First-principles data

r2SCAN run on Zr2Fe3Ni4 intermetallic in #12 finished: elastic stiffness C44 = 76.0 GPa, elastic stiffness C55 = 18.8 GPa, elastic stiffness C66 = 78.6 GPa, elastic stiffness C15 = -10.0 GPa, elastic stiffness C25 = 17.2 GPa, elastic stiffness C35 = 7.4 GPa
r²SCAN+rVV10 run on Zn(HSeO3)2·2H2O in #14 finished: elastic stiffness C46 = -5.6 GPa